Computed values

crystal  symmetry  system  theory  surface energy [J/m2]
CoB  R-3m  (10-11) facet, no spin  r²SCAN  2.22